Calculated properties

cubic perovskite CsCaCl3 (Pm-3m)
functional: PBE
volume of the conventional unit cell: 164.0 Å³
number of formula units Z: 1